Simulation summary

Task: estimate the r²SCAN result for Al4 La3 Rh2 (space group C2/m, No. 12).
Answer: closest Rh–Al contact distance 2.47 Å, closest La–Rh contact distance 3.04 Å and closest La–Al contact distance 3.26 Å

Task: estimate the r²SCAN+rVV10 result for I6 Li1 Rb1 Ti1 (space group P312, No. 149).
Answer: closest Ti–I contact distance 2.76 Å, closest Li–I contact distance 2.92 Å and closest Rb–I contact distance 3.57 Å